Computed values

PET-OMAD-S (machine-learned potential) predicts that ordered Mg0.5Cd0.5Te0.25Se0.75 (P1) has a unit cell volume of 229.3 Å³ and a number of atoms in the cell of 8.
HSE gives BaAu2SnSe3S (P1) a unit cell volume (8 atoms) of 237.1 Å³.
GGA-PBEsol predicts that In2Se (Fmm2) has a unit cell volume (12 atoms) of 318.4 Å³.
GGA-PBEsol predicts that ZrVO4 (Pc) has a unit cell volume of 126.1 Å³ and a number of formula units Z of 2.
r2SCAN+rVV10 gives Cs12Br13 (C2/m) a unit cell volume of 4115 Å³ and a number of atoms in the cell of 100.
optPBE-vdW gives Pb2SnSeTe2 (C2) a unit cell volume (Z = 2) of 401.8 Å³.
r2SCAN+rVV10 gives C8H11Cl2NPtSe (P-1) a unit cell volume (Z = 2) of 534.2 Å³ and a volume per atom of 11.13 Å³.
r²SCAN predicts that D019 Mg3Sn has a unit cell volume (Z = 2) of 177.0 Å³.
r2SCAN+D4 gives N2S6O4 (P1) a unit cell volume (Z = 1) of 216.0 Å³.
r²SCAN gives BaMgSe2 (Cm) a unit cell volume of 220.7 Å³, a number of formula units Z of 2 and a volume per atom of 27.59 Å³.
r2SCAN+D3(BJ)-ATM gives HfPtSe2Te2 (Cm) a unit cell volume (Z = 2) of 316.1 Å³ and a volume per atom of 26.34 Å³.
GGA-PBEsol predicts that InGa3N4 (P3m1) has a unit cell volume (8 atoms) of 98.71 Å³.